{"formula": "tetragonal TiRu5Si4", "sg": "P4/mmm, No. 123", "case": "(110) slab, film thickness 6.2 Å", "xc": "DFT-r2SCAN", "mean distance to the nearest neighbour [Å]": 2.483, "distance between the film's outermost nuclei [Å]": 4.436, "shortest distance between two atoms [Å]": 2.427}
{"formula": "tetragonal CoNiSn4", "sg": "P4/mmm, No. 123", "xc": "SevenNet-0 (machine-learned potential)", "lowest optical phonon at the zone centre (negative if imaginary) [cm⁻¹]": 29.74}
{"formula": "Ba4N2HI", "sg": "R-3m", "xc": "AM05", "elastic constant C33 [GPa]": 61.30, "elastic constant C44 [GPa]": 17.78, "Poisson's ratio (Hill average)": 0.274, "longitudinal speed of sound in a polycrystal [km/s]": 3.392, "transverse speed of sound in a polycrystal [km/s]": 1.892, "elastic Debye temperature [K]": 207.7}
{"formula": "monoclinic NaPr2OsO6", "sg": "P2_1/c, No. 14", "xc": "DFT-r2SCAN", "elastic constant (C44) [GPa]": 72.1, "elastic constant (C55) [GPa]": 54.6, "elastic constant (C66) [GPa]": 67.8, "elastic constant (C15) [GPa]": -1.8, "elastic constant (C25) [GPa]": -9.1, "elastic constant (C35) [GPa]": 9.8}
{"formula": "tetragonal YFeIrGe2", "sg": "I-4m2, No. 119", "xc": "DFT-r2SCAN", "sizes of spin moments (with spin-orbit coupling, Fe) [μB]": 2.48}
{"formula": "monoclinic Cd2Ge2As3P", "sg": "C2, No. 5", "case": "arsenic vacancy, Wyckoff site 4c, atomic coordinates 0.25, 0.26, 0.72", "xc": "r2SCAN+rVV10 with HSE06 band edges", "remark": "further charges may be stable", "unpaired electrons (charge 0)": 1, "unpaired electrons (charge -1)": 0.00}
{"formula": "triclinic Bi2Zr6O15", "sg": "P-1, No. 2", "xc": "DFT-PBEsol", "computed band gap [eV]": 2.39}
{"formula": "trigonal CeMnBr6", "sg": "P-31m, No. 162", "xc": "r2SCAN+U+rVV10", "electrons per atom (filled shells, Ce 5d)": 2.0, "electrons per atom (filled shells, Ce 4f)": 1.0, "band centre from the valence band top (filled shells, Ce 4f) [eV]": -1.05, "electrons per atom (filled shells, Mn 3d)": 5.2, "band centre from the valence band top (filled shells, Mn 3d) [eV]": -3.20, "electrons per atom (filled shells, Br 4p)": 5.3}
{"formula": "a-Ga–Se (19 at.% Ga and 81 at.% Se)", "xc": "r2SCAN+rVV10", "remark": "a learned potential made the glass", "density [g/cm³]": 4.430, "Young's modulus [GPa]": 17.953, "mean coordination": 2.549, "mean bond length [Å]": 2.401, "formation energy [eV/atom]": -0.220}
{"formula": "Ti2CrSi2", "sg": "P4/mbm", "xc": "DFT-r2SCAN", "unscreened plasma energy of free electrons [eV]": 2.66, "least unscreened plasma energy over polarisations [eV]": 2.54, "lowest plasmon [eV]": 19.30, "sunlight absorbed by an opaque piece [%]": 45, "daylight through a 10 nm film [%]": 18, "width of hyperbolic range [eV]": 0.00}
{"formula": "C6H4N10S2Zn", "sg": "C2/c", "xc": "r2SCAN+rVV10", "field gradient Vzz (Zn) [×10²¹ V/m²]": -4.52, "field gradient's asymmetry (Zn)": 0.95, "quadrupole coupling size (Zn) [MHz]": 13.3, "highest NQR line (Zn) [MHz]": 3.56, "field gradient Vzz (S) [×10²¹ V/m²]": 20.0, "field gradient's asymmetry (S)": 0.12}
{"formula": "tetragonal SrMnAl6", "sg": "P4/mmm, No. 123", "xc": "SCAN+rVV10", "density of states within about 0.2 eV of the Fermi level [states/eV per atom]": 0.356, "spin polarisation near the Fermi level [%]": -14.66, "largest spin moment on one atom [μB]": 3.125}